According to r²SCAN+rVV10, BaSr2CaTe4 (space group P2/m) (at 600 K) has a percentage ratio of third-order to harmonic forces under classical thermal sampling of 28, a % of heat-carrying phonon scattering from 4ph processes of 18 and an off-diagonal contribution to lattice thermal conductivity in percent of 10.
At the r2SCAN level, sodalite-type Sr4Al6O12Se (at T = 300 K) shows a percentage ratio of third-order to harmonic forces under classical thermal sampling of 15, a % of heat-carrying phonon scattering from 4ph processes of 22 and an off-diagonal contribution to lattice thermal conductivity in percent of 29.
At the r2SCAN level, Cu3AsSeS3 (space group No. 8) (at T = 300 K) shows a percentage ratio of third-order to harmonic forces under classical thermal sampling of 25, a % of heat-carrying phonon scattering from 4ph processes of 11 and an off-diagonal contribution to lattice thermal conductivity in percent of 4.
At the r2SCAN level, TlScS2 (space group No. 194) (at T = 300 K) shows a percentage ratio of third-order to harmonic forces under classical thermal sampling of 19, a % of heat-carrying phonon scattering from 4ph processes of 25 and an off-diagonal contribution to lattice thermal conductivity in percent of 6.
According to r²SCAN+rVV10, Ba3ThSe7 (space group Imm2) (at 300 K) has a percentage ratio of third-order to harmonic forces under classical thermal sampling of 21, a % of heat-carrying phonon scattering from 4ph processes of 7 and an off-diagonal contribution to lattice thermal conductivity in percent of 8.
At the r²SCAN+U level, ScIn2VO6 (space group R3) (at 600 K) shows a percentage ratio of third-order to harmonic forces under classical thermal sampling of 23, a % of heat-carrying phonon scattering from 4ph processes of 7 and an off-diagonal contribution to lattice thermal conductivity in percent of 22.
At the r²SCAN+U level, Fe3TeO8 (space group No. 3) (at T = 300 K) shows a percentage ratio of third-order to harmonic forces under classical thermal sampling of 14, a % of heat-carrying phonon scattering from 4ph processes of 2 and an off-diagonal contribution to lattice thermal conductivity in percent of 3.
At the r2SCAN level, SrGeF (space group No. 166) (at T = 300 K) shows a percentage ratio of third-order to harmonic forces under classical thermal sampling of 19, a % of heat-carrying phonon scattering from 4ph processes of 6 and an off-diagonal contribution to lattice thermal conductivity in percent of 3.